Simulation summary

When HgCl2 [Fm-3m, No. 225] is calculated with rev-vdW-DF2, the unit cell volume is 291.7 Å³ and the number of formula units Z is 4.